Calculations on Sn$_{2}$W (space group Fddd, #70) with optB88-vdW (remark: doubtful: the average over energy may be far from the value at the Fermi level itself, and can even change the other way) yield a density of states within about 0.4 eV of the Fermi level of 0.454 states/eV per atom.
With r²SCAN, we obtain for CuRhSr$_{6}$ (space group P$\bar{3}$1c, #163) a mean Bader charge (Sr) of 0.90 e, a mean Bader charge (Rh) of -3.10 e and a mean Bader charge (Cu) of -2.27 e.
With r²SCAN, we obtain for the (100) surface of YHfRu2 (space group P4/mmm) (ending in 2 Ru over YHf) a work function of 4.15 eV.
Calculations on In$_{3}$PdRh$_{2}$Mg$_{3}$ (space group P$\bar{6}$2m, #189) with r²SCAN yield an electrons per atom (filled shells, Rh 4d) of 8.6, a band centre from the Fermi level (filled shells, Rh 4d) of -2.17 eV, an electrons per atom (filled shells, Pd 4d) of 9.6, a band centre from the Fermi level (filled shells, Pd 4d) of -3.43 eV, an electrons per atom (filled shells, In 5s) of 1.3 and a band centre from the Fermi level (filled shells, In 5s) of -6.10 eV.
Calculations on N (space group Immm, #71) (at 3 GPa) with r²SCAN yield a mean electron effective mass of 1.55 electron masses.
Calculations on orthorhombic Sr$_{3}$P$_{4}$(010) with a L12 ScRh$_{3}$(110) overlayer with r²SCAN+rVV10 (remark: this method failed a lab check: work of separation) yield a work of separation of 3.04 J/m².
With r²SCAN+rVV10, we obtain for UNa$_{3}$Sb$_{3}$Se$_{8}$ (space group R$\bar{3}$m, #166) a field gradient Vzz (Na) of -0.156 ×10²¹ V/m², a field gradient's asymmetry (Na) of 0.46, a quadrupole coupling size (Na) of 0.392 MHz, a highest NQR line (Na) of 0.203 MHz, a field gradient Vzz (Sb) of -3.03 ×10²¹ V/m² and a field gradient's asymmetry (Sb) of 0.71.
With LDA, we obtain for ZnCs₂F₅ (space group No. 123) (biaxial ε∥ = +1%, (001) plane) a lowest optical phonon at the zone centre (negative if imaginary) of 64.33 cm⁻¹.
With r²SCAN, we obtain for CaSiB (space group P$\bar{6}$m2, #187) a resistivity times mean free path along worst axis of 19.6 ×10⁻¹⁶ Ω m².
With HSE06 + spin-orbit coupling, we obtain for conduction-band electrons in BiAgBa$_{2}$ (space group Fm$\bar{3}$m, #225) a highest power factor over relaxation time (300 K) of 20 ×10¹⁰ W/(m K² s), a highest power factor over relaxation time (600 K) of 49 ×10¹⁰ W/(m K² s) and a highest power factor over relaxation time (900 K) of 71 ×10¹⁰ W/(m K² s).
With r²SCAN, we obtain for W$_{50}$Zr$_{50}$ glass (remark: a learned potential made the glass; this method failed its lab check) a total thermal conductivity (100 K) of 2.06 W/(m K), a total thermal conductivity (150 K) of 2.93 W/(m K), a total thermal conductivity (200 K) of 3.78 W/(m K), a total thermal conductivity (250 K) of 4.62 W/(m K), a total thermal conductivity (400 K) of 7.15 W/(m K) and a total thermal conductivity (500 K) of 8.86 W/(m K).
With r²SCAN+rVV10, we obtain for Bi$_{2}$Zr (space group I4/mcm, #140) (remark: metallic, and in good metals electrons carry most of the heat) a bulk over shear modulus of 2.01, a longitudinal sound speed of 3.58 km/s, a transverse sound speed of 1.96 km/s, a mean sound speed of 2.18 km/s, a Debye temperature of 219 K and a minimum lattice thermal conductivity of 0.47 W/(m K).
With r²SCAN, we obtain for TaGaSr$_{4}$O$_{8}$ (space group Cmmm, #65) (at 300 K) a lattice thermal conductivity of 3.4 W/(m K), an isotopically pure lattice thermal conductivity of 3.4 W/(m K), a lattice thermal conductivity in 100 nm grains of 2.8 W/(m K), a lattice thermal diffusivity of 1.4 mm²/s, an isochoric heat capacity of 2.46 MJ/(m³ K) and a heat capacity weighted anharmonic linewidth percent of frequency of 3.7.
Calculations on UFeSr$_{2}$O$_{6}$ (space group P2$_{1}$/c, #14) with r²SCAN+U yield an elastic constant (C46) of 2.0 GPa.
Calculations on PdRhTiGe (space group I$\bar{4}$m2, #119) with r²SCAN yield a mean Bader basin volume (Ti) of 9.4 Å³, a mean Bader basin volume (Rh) of 16.9 Å³, a mean Bader basin volume (Pd) of 16.2 Å³ and a mean Bader basin volume (Ge) of 15.2 Å³.
Calculations on Ca₄AsNSe (space group I4mm) with r²SCAN yield a volume of 23.2 Å³ per atom.